Simulation summary

| crystal | space group | method | remark | result |
|---|---|---|---|---|
| NaTaTe2 | #11 | r²SCAN+rVV10 | - | unit cell volume (8 atoms) 199.4 Å³ |
| AlBIn2P4 | #38 | PBEsol | - | unit cell volume (16 atoms) 323.0 Å³; volume per atom 20.19 Å³ |
| Cs2Pd2RbS4Tl | #8 | r2SCAN | - | unit cell volume 565.6 Å³; number of formula units Z 2; volume per atom 28.28 Å³ |
| ScNi3Cu2 | P213 | r2SCAN | - | unit cell volume 299.0 Å³; number of formula units Z 4 |
| Sr3Pd7Au2 | R-3m | r2SCAN | - | unit cell volume (hexagonal axes, 36 atoms) 716.0 Å³ |
| Er2Ni2Sn | #71 | SevenNet-l3i5 (machine-learned potential) | not the ground state | unit cell volume (10 atoms) 194.6 Å³ |
| SnSi2Ge3 | P3m1 | SevenNet-l3i5 (machine-learned potential) | - | unit cell volume 145.1 Å³; number of atoms in the cell 6 |
| KNa2Se4V | #121 | r²SCAN-L | - | unit cell volume (16 atoms) 466.7 Å³ |